DFT results

Formula  Space group  Functional  Refractive index for 589 nm light polarised normal to the c axis  n (E ∥ c, λ = 589 nm)
HoBe3As3  R-3  r2SCAN shifted to the HSE06 gap  4.07  4.73